Simulation summary

[r²SCAN] (210) Au₅In₃Rb₂ surface (No. 12): work function = 3.29 eV
[r²SCAN] (110) Al₁₆Rh₇Zr₆ surface (No. 225), terminated by half a plane of Al over Zr₂Rh₃Al₈: work function = 4.34 eV
[r²SCAN] (0001) δ′-NNb surface (No. 194), terminated by half a plane of Nb over N: work function = 4.05 eV; vs experimental value: NNb (phase not stated): work function = 3.92 eV
[r²SCAN] La2Ru3Ge3 (P4/nmm), (001) surface: work function = 1.99 eV
[r²SCAN] (10-10) InNi₂Y surface (No. 194), 7.5 Å film: work function = 3.56 eV
[LDA+SOC] HfNb₂Ta₂, (0001)-oriented film, about 10 Å thick (on the ordered crystal's own axes), with Ti for the outermost Ta (remark: doubtful): work function = 3.81 eV
[r²SCAN] AsIrSb, (001)-oriented film, about 9 Å thick (on the ordered crystal's own axes): work function = 4.75 eV
[r²SCAN] (01-18) Co₄GeMn₃ surface (No. 166): work function = 4.46 eV
[r²SCAN] Y-123 (Ba₂Cu₃O₇Y), (100) slab, terminated by Ba₂YO₂ over Cu₃O₅: work function = 1.42 eV; vs experimental value: Ba2Cu3O7Y (Pmmm): work function = 6.1 eV (approximate)
[HSE06] (010) Ru₂V₃W surface (No. 65), 6.4 Å film: work function = 4.89 eV
[LDA] Mo₂ReS₈W, free-standing 2D crystal, -2% uniaxial strain along a shortest lattice vector: work function = 4.29 eV
[r²SCAN] (210) AlGdPd surface (No. 62): work function = 3.57 eV